Calculated properties

1. ScAlIrO₆ in P3̄1c, temperature: 600 K: r2SCAN meta-GGA lattice thermal conductivity κL 5.1 W/(m K), isotopically pure lattice thermal conductivity 5.1 W/(m K), lattice thermal conductivity of a polycrystal with 100 nm grains 3.8 W/(m K), thermal diffusivity due to phonons 1.4 mm²/s, volumetric specific heat at constant volume 3.53 MJ/(m³ K), heat-capacity-weighted anharmonic phonon linewidth as a percentage of frequency 2.4
2. LaBi₂O₄I in P4/mmm, temperature: 300 K: r2SCAN meta-GGA lattice thermal conductivity κL 4.8 W/(m K), isotopically pure lattice thermal conductivity 4.8 W/(m K), lattice thermal conductivity of a polycrystal with 100 nm grains 3.8 W/(m K), thermal diffusivity due to phonons 2.6 mm²/s, volumetric specific heat at constant volume 1.85 MJ/(m³ K), heat-capacity-weighted anharmonic phonon linewidth as a percentage of frequency 3.5
3. saltonseaite (K₃NaMnCl₆) in R3̄c, temperature: 300 K: r2SCAN+U+rVV10 lattice thermal conductivity κL 0.86 W/(m K), isotopically pure lattice thermal conductivity 0.86 W/(m K), lattice thermal conductivity of a polycrystal with 100 nm grains 0.78 W/(m K), thermal diffusivity due to phonons 0.56 mm²/s, volumetric specific heat at constant volume 1.54 MJ/(m³ K), heat-capacity-weighted anharmonic phonon linewidth as a percentage of frequency 5.2
4. Cu2CdSiTeS3 in Cm, at 300 K: r2SCAN meta-GGA lattice thermal conductivity κL 3.4 W/(m K), isotopically pure lattice thermal conductivity 3.5 W/(m K), lattice thermal conductivity of a polycrystal with 100 nm grains 1.5 W/(m K), thermal diffusivity due to phonons 1.9 mm²/s, volumetric specific heat at constant volume 1.78 MJ/(m³ K), heat-capacity-weighted anharmonic phonon linewidth as a percentage of frequency 3.8